Computed values

crystal; space group; theory; result
In₄As₃S; I4̄2m, no. 121; r²SCAN+rVV10; "volume of the unit cell 458.4 Å³; number of atoms in the cell 16; volume per atom 28.65 Å³"
Ag5Li3; P4/mmm; optB88-vdW; "cell volume V 140.9 Å³; number of formula units Z 1"
K₂NiCl₆; Fm3̄m, no. 225; r²SCAN+U+rVV10; unit-cell volume (36 atoms) 845.3 Å³
CaZrPt₄; F4̄3m, no. 216; PET-OMat-S (machine-learned potential); "unit cell volume 437.8 Å³; number of atoms in the cell 24"
In₃₁TiTe₁₆S₃₂; P1, no. 1; r²SCAN+rVV10; "cell volume V 2468 Å³; number of formula units Z 1"
Zr₃Ir₆Fe₂Co; C2/m, no. 12; DFT-PBEsol; unit cell volume (Z = 2) 349.5 Å³
CaHfGeO₅; C2/c, no. 15; DFT-r2SCAN; unit cell volume (32 atoms) 424.6 Å³
FeRuGa₆; Pmn2₁, no. 31; PET-OMat-S+D3(BJ) (machine-learned potential); "conventional cell volume 265.2 Å³; number of formula units Z 2; volume per atom 16.58 Å³"
LaLuO₃; P3m1, no. 156; DFT-PBE; "conventional cell volume 74.86 Å³; number of atoms in the cell 5"
ScNi₂Si₂; I4/mmm, no. 139; DFT-r2SCAN; "volume of the unit cell 137.2 Å³; number of atoms in the cell 10; volume per atom 13.72 Å³"
CaZn; Pm3̄m, no. 221; BEEF-vdW; "unit cell volume 51.75 Å³; number of formula units Z 1; volume per atom 25.88 Å³"
K₂AuSb; Cmcm, no. 63; DFT-PBEsol; cell volume (16 atoms) 525.1 Å³
ScZrMo₂C₄; P3̄m1, no. 164; DFT-PBEsol; "conventional cell volume 88.16 Å³; number of atoms in the cell 8; volume per atom 11.02 Å³"
Ba3W2O9; R-3c; PET-OMAD-S (machine-learned potential); "volume of the conventional unit cell (hexagonal axes, Z = 6) 1226 Å³; volume per atom 14.60 Å³"
Ga2PSb; P-4m2; DFT-PBEsol; "conventional cell volume 96.36 Å³; number of formula units Z 1"
CuTi4Al5; P4/mmm; DFT-PBEsol; "cell volume 151.9 Å³; number of formula units Z 1"
CaZrBi₂; R3̄m, no. 166; r²SCAN+rVV10; unit cell volume (hexagonal axes, Z = 3) 354.7 Å³
AgIn₂Au; Cmmm, no. 65; PET-OMat-S (machine-learned potential); "volume of the unit cell 176.0 Å³; number of atoms in the cell 8; volume per atom 22.00 Å³"
CuMgO₂; P6̄m2, no. 187; DFT (LDA); "conventional cell volume 41.76 Å³; number of atoms in the cell 4; volume per atom 10.44 Å³"
L12 Cu₃Ag; -; revTPSS; cell volume (Z = 1) 50.64 Å³
dhcp Pd; P6₃/mmc, no. 194; optB88-vdW; "volume of the unit cell 61.85 Å³; number of atoms in the cell 4; volume per atom 15.46 Å³"
Fe4Rh5Zn; P4/mmm; DFT-r2SCAN; "volume of the conventional unit cell 133.9 Å³; number of atoms in the cell 10; volume per atom 13.39 Å³"
RbBa₂CeBr₈; P2/m, no. 10; r²SCAN+U; "conventional cell volume 514.3 Å³; number of atoms in the cell 12; volume per atom 42.86 Å³"
LiMnIrH₆; F4̄3m, no. 216; DFT-r2SCAN; "cell volume 286.2 Å³; number of atoms in the cell 36"